Within DFT (r2SCAN), MnFeCo4Ga2 in R3m (+1.2% biaxial strain in the (11-20) plane) is found to have a volume of 11.7 Å³/atom.
Within DFT (r2SCAN), Ba2Zn2Sb2O in P63/mmc, hexagonal is found to have a lattice thermal conductivity along a at 300 K by the Boltzmann equation in r2SCAN of 3.19 W/(m K), a lattice thermal conductivity along b at 300 K by the Boltzmann equation in r2SCAN of 3.19 W/(m K), a lattice thermal conductivity along c at 300 K by the Boltzmann equation in r2SCAN of 2.32 W/(m K), a free path beyond which half of the heat is carried at 300 K by the Boltzmann equation in r2SCAN of 19.7 nm, a mean lattice thermal conductivity with one isotope of each element at 300 K by the Boltzmann equation in r2SCAN of 2.94 W/(m K) and a share of the heat-carrying phonons' scattering that is by four-phonon collisions at 300 K by the Boltzmann equation in r2SCAN of 7.5 %.
Within PET-OMat-S (machine-learned potential), Nb3Ni2 in I4/mmm (remark: without LO-TO splitting) is found to have a highest zone-center phonon frequency of 223 cm-1.
Within DFT (r2SCAN), BaCaZn2In2 in P-3m1, trigonal is found to have an interband ε2 (3 eV) of 11 and an interband ε2 (5 eV) of 4.0.
Within hybrid DFT (HSE06), Zn3Ni36RhO40 in P-1 (remark: the magnetic order is undecided) is found to have a net magnetic moment of 0.09 μB/atom.
Sr2NiTeO6 in P21/c, monoclinic was studied in r²SCAN+U, where its rms displacement at 298 K (Sr, a) equals 0.081 Å, its rms displacement at 298 K (Sr, b) equals 0.085 Å, its rms displacement at 298 K (Sr, c) equals 0.081 Å, its rms displacement at 298 K (Ni, a) equals 0.067 Å, its rms displacement at 298 K (Ni, b) equals 0.067 Å and its rms displacement at 298 K (Ni, c) equals 0.067 Å.
Within DFT (r2SCAN), Ba3Sr3Mg2 in Immm, orthorhombic is found to have a cohesive energy of 1.88 eV/atom and a density of 2.97 g/cm³.
amorphous Ge–As–Te–Se (31 at.% Ge, 12 at.% As, 47 at.% Te and 10 at.% Se) was studied in r²SCAN+rVV10 (remark: a learned potential made the glass), where its density equals 5.17 g/cm³.
Ti7TaN8 in Fm-3m, cubic was studied in DFT (r2SCAN), where its states at the Fermi level equals 0.39 per eV per atom.
trechmannite AgAsS2 was studied in r²SCAN with spin–orbit coupling, where its undoped conductivity over relaxation time (a, 900 K) equals 0.00053 ×10¹⁸ per Ω m s and its undoped conductivity over relaxation time (c, 900 K) equals 0.00068 ×10¹⁸ per Ω m s.
Within DFT (r2SCAN), CrCo2Ni6 in Fmmm is found to have a states at the Fermi level of 0.80 per eV per atom.
KAuAt4O12 in C2, monoclinic was studied in DFT (r2SCAN), where its nearest neighbours (At–O) equals 1.92 Å, its nearest neighbours (Au–O) equals 1.98 Å and its nearest neighbours (K–O) equals 2.65 Å.
SrZr4N6 in Cmcm, orthorhombic was studied in DFT (r2SCAN), where its electron mass (along a) equals 0.43 m_e, its electron mass (along b) equals 1.4 m_e and its electron mass (along c) equals 2.0 m_e.
Cd4HgSe2Te3 in R3m, rhombohedral was studied in DFT (r2SCAN), where its hole mass (harmonic mean over directions) equals 0.139 m_e.
Mg2HfN2 in P-3m1, trigonal was studied in r²SCAN+rVV10, where its density equals 6.35 g/cm³, its energy above competing phases equals 69 meV/atom, its cohesive energy equals 5.31 eV/atom and its states at Fermi level equals 0.16 per eV per atom.
monoclinic Cu2GeSe3(010) with a fcc Cu(111) overlayer was studied in r²SCAN+rVV10, where its shortest distance across equals 2.32 Å and its interface dipole equals 0.03 eV.
Eu2Hf2O7 in Fd-3m was studied in DFT (r2SCAN), where its electrons per atom (filled shells, O 2p) equals 4.9 and its band centre from the valence band top (filled shells, O 2p) equals -2.35 eV.
Y16Mg3Rh4Al in R3m, rhombohedral was studied in DFT (r2SCAN), where its volume equals 26.9 Å³/atom.
amorphous Ni61Si23Mg16 was studied in DFT (r2SCAN) (remark: a learned potential made the glass), where its density equals 6.39 g/cm³.
ScFeCo2C in P4/mmm, tetragonal was studied in DFT (r2SCAN), where its interband ε2 (3 eV) equals 16 and its interband ε2 (5 eV) equals 8.1.
Zn3BeO4 in I-42m, tetragonal (for T = 300 K) was studied in DFT (r2SCAN), where its median free path (heat carriers) equals 120 nm, its median speed (heat carriers) equals 3.5 km/s and its median lifetime (heat carriers) equals 25 ps.
Within r²SCAN+U, CeVO4 in I41/amd, tetragonal (for T = 300 K) is found to have a median free path (heat carriers) of 35 nm, a median speed (heat carriers) of 3.3 km/s and a median lifetime (heat carriers) of 10 ps.
Within DFT (r2SCAN), Sc2MgIn in Cmcm, orthorhombic is found to have an electrons per atom (filled shells, Sc 3d) of 1.9, a band centre from the Fermi level (filled shells, Sc 3d) of -1.24 eV, an electrons per atom (filled shells, In 5s) of 1.3, a band centre from the Fermi level (filled shells, In 5s) of -5.90 eV, an electrons per atom (filled shells, In 5p) of 3.1 and a band centre from the Fermi level (filled shells, In 5p) of -2.09 eV.
Neutral V_Mg in antifluorite Mg2Ge in Fm-3m, cubic (Mg-rich regime) was studied in DFT (r2SCAN), where its formation energy equals 1.60 eV.
Ga3AlP2Sb2 in R3m (+1.2% uniaxial strain along [11-20]) was studied in DFT (r2SCAN), where its lowest optical phonon at the zone centre (negative if imaginary) equals 43.03 cm⁻¹.
Within DFT (r2SCAN), SrCaSi in Pnma, orthorhombic is found to have a strongest Raman line of 229 cm-1, a strongest Raman line percent of area of 44, a strongest Raman line efficiency of 5300 ×10⁻⁹ per cm per sr, a total Raman efficiency of 12000 ×10⁻⁹ per cm per sr and a mean electronic permittivity of 12.16.
InAl2As3 in Imm2, orthorhombic (+2% axial strain in the [001] direction) was studied in DFT (r2SCAN), where its hole mass (harmonic mean over directions) equals 0.220 m_e, its energy relative to the unstrained cell equals 2.152 meV/atom and its uniaxial stress, positive in tension equals 1.471 GPa.
Within hybrid DFT (HSE06), K5RhO4F2 in Amm2 is found to have a calculated band gap of 2.58 eV.
Within r²SCAN with spin–orbit coupling, n-type carriers in Al4As2O9 in Pbam, orthorhombic is found to have a highest power factor over relaxation time (300 K) of 4.2 ×10¹⁰ W/(m K² s), a highest power factor over relaxation time (600 K) of 11 ×10¹⁰ W/(m K² s) and a highest power factor over relaxation time (900 K) of 20 ×10¹⁰ W/(m K² s).
Experimentally, BN (F-43m) has a C44 of 480 GPa (cubic). Within B3LYP, BN in F-43m, cubic is found to have an elastic constant C33 of 826 GPa, an elastic constant C44 of 462 GPa and an elastic constant C66 of 462 GPa.
Within r²SCAN+SOC, In_Au (12-fold site) in Sr2Pd5Au5 in Pmmm, orthorhombic (site fraction 1/10) is found to have a density of states within about 0.4 eV of the Fermi level of 0.374 states/eV per atom.
Ti2CrRh2CoAl2 in P-4m2, tetragonal was studied in PBEsol+DMFT, where its largest lasting moment of a d shell in the paramagnet equals 2.202 μB and its largest instantaneous moment of a d shell equals 2.797 μB.